DFT (r2SCAN) gives Ba$_2$BiCmO$_6$ in No. 14 a C$_V$ at 50 K of 0.78 k_B per atom, a C$_V$ at 100 K of 1.53 k_B per atom, a C$_V$ at 200 K of 2.27 k_B per atom, a C$_V$ at 298 K of 2.60 k_B per atom, a C$_V$ at 600 K of 2.89 k_B per atom and a C$_V$ at 1000 K of 2.96 k_B per atom.
r2SCAN+U+rVV10 predicts that CsMn4Cl9 in I41/a has a C$_V$ at 50 K of 122 J/(mol K), a C$_V$ at 100 K of 234 J/(mol K), a C$_V$ at 200 K of 311 J/(mol K), a C$_V$ at 298 K of 330 J/(mol K), a C$_V$ at 600 K of 344 J/(mol K) and a C$_V$ at 1000 K of 347 J/(mol K).
DFT (r2SCAN) gives AgPtTeO$_6$ in No. 15 a C$_V$ at 50 K of 29.7 J/(mol K), a C$_V$ at 100 K of 69.3 J/(mol K), a C$_V$ at 200 K of 130.5 J/(mol K), a C$_V$ at 298 K of 167.4 J/(mol K), a C$_V$ at 600 K of 207.0 J/(mol K) and a C$_V$ at 1000 K of 217.8 J/(mol K).
DFT (r2SCAN) gives PdGeF$_6$ in No. 163 a C$_V$ at 50 K of 28.8 J/(mol K), a C$_V$ at 100 K of 72.8 J/(mol K), a C$_V$ at 200 K of 132.8 J/(mol K), a C$_V$ at 298 K of 161.6 J/(mol K), a C$_V$ at 600 K of 188.0 J/(mol K) and a C$_V$ at 1000 K of 195.2 J/(mol K).
r2SCAN+U predicts that SrV$_6$O$_{11}$ in No. 9 has a C$_V$ at 50 K of 36 J/(mol K), a C$_V$ at 100 K of 119 J/(mol K), a C$_V$ at 200 K of 265 J/(mol K), a C$_V$ at 298 K of 342 J/(mol K), a C$_V$ at 600 K of 416 J/(mol K) and a C$_V$ at 1000 K of 437 J/(mol K).
DFT (r2SCAN) gives Cu$_8$Ga$_2$Al in No. 12 a C$_V$ at 50 K of 70 J/(mol K), a C$_V$ at 100 K of 174 J/(mol K), a C$_V$ at 200 K of 241 J/(mol K), a C$_V$ at 298 K of 258 J/(mol K), a C$_V$ at 600 K of 271 J/(mol K) and a C$_V$ at 1000 K of 273 J/(mol K).
DFT (r2SCAN) gives wurtzite-derived Zn$_3$MoN$_4$ a C$_V$ at 50 K of 25.6 J/(mol K), a C$_V$ at 100 K of 67.2 J/(mol K), a C$_V$ at 200 K of 120.0 J/(mol K), a C$_V$ at 298 K of 149.6 J/(mol K), a C$_V$ at 600 K of 183.2 J/(mol K) and a C$_V$ at 1000 K of 193.6 J/(mol K).
r2SCAN+U predicts that Y$_2$ZnMnO$_6$ in No. 14 has a C$_V$ at 50 K of 23 J/(mol K), a C$_V$ at 100 K of 74 J/(mol K), a C$_V$ at 200 K of 153 J/(mol K), a C$_V$ at 298 K of 194 J/(mol K), a C$_V$ at 600 K of 233 J/(mol K) and a C$_V$ at 1000 K of 243 J/(mol K).
r2SCAN+U predicts that MnTiTeO$_6$ in No. 163 has a C$_V$ at 50 K of 21.6 J/(mol K), a C$_V$ at 100 K of 61.2 J/(mol K), a C$_V$ at 200 K of 126.0 J/(mol K), a C$_V$ at 298 K of 164.7 J/(mol K), a C$_V$ at 600 K of 206.1 J/(mol K) and a C$_V$ at 1000 K of 217.8 J/(mol K).
r2SCAN+rVV10 predicts that AgSH in Aem2 has a C$_V$ at 50 K of 24.3 J/(mol K), a C$_V$ at 100 K of 35.7 J/(mol K), a C$_V$ at 200 K of 49.5 J/(mol K), a C$_V$ at 298 K of 56.7 J/(mol K), a C$_V$ at 600 K of 64.2 J/(mol K) and a C$_V$ at 1000 K of 68.4 J/(mol K).
r2SCAN+rVV10 predicts that K2IBr in R-3m has a C$_V$ at 50 K of 60.4 J/(mol K), a C$_V$ at 100 K of 86.4 J/(mol K), a C$_V$ at 200 K of 96.0 J/(mol K), a C$_V$ at 298 K of 98.0 J/(mol K), a C$_V$ at 600 K of 99.2 J/(mol K) and a C$_V$ at 1000 K of 99.6 J/(mol K).
r2SCAN+rVV10 gives SrMgTe$_2$ in No. 62 a C$_V$ at 50 K of 48.0 J/(mol K), a C$_V$ at 100 K of 76.0 J/(mol K), a C$_V$ at 200 K of 92.0 J/(mol K), a C$_V$ at 298 K of 96.0 J/(mol K), a C$_V$ at 600 K of 98.8 J/(mol K) and a C$_V$ at 1000 K of 99.6 J/(mol K).
DFT (r2SCAN) predicts that IrGeP in No. 31 has a C$_V$ at 50 K of 12.3 J/(mol K), a C$_V$ at 100 K of 34.8 J/(mol K), a C$_V$ at 200 K of 57.6 J/(mol K), a C$_V$ at 298 K of 66.0 J/(mol K), a C$_V$ at 600 K of 72.3 J/(mol K) and a C$_V$ at 1000 K of 73.8 J/(mol K).
r2SCAN+U gives CaVF$_6$ in No. 2 a C$_V$ at 50 K of 40.0 J/(mol K), a C$_V$ at 100 K of 85.6 J/(mol K), a C$_V$ at 200 K of 140.8 J/(mol K), a C$_V$ at 298 K of 165.6 J/(mol K), a C$_V$ at 600 K of 189.6 J/(mol K) and a C$_V$ at 1000 K of 196.0 J/(mol K).
DFT (r2SCAN) gives PrLuO$_3$ perovskite a C$_V$ at 50 K of 23.5 J/(mol K), a C$_V$ at 100 K of 52.0 J/(mol K), a C$_V$ at 200 K of 87.0 J/(mol K), a C$_V$ at 298 K of 103.5 J/(mol K), a C$_V$ at 600 K of 118.5 J/(mol K) and a C$_V$ at 1000 K of 122.5 J/(mol K).
r2SCAN+U+rVV10 gives CrBr$_2$ in No. 12 a C$_V$ at 50 K of 32.7 J/(mol K), a C$_V$ at 100 K of 54.6 J/(mol K), a C$_V$ at 200 K of 68.1 J/(mol K), a C$_V$ at 298 K of 71.7 J/(mol K), a C$_V$ at 600 K of 74.1 J/(mol K) and a C$_V$ at 1000 K of 74.4 J/(mol K).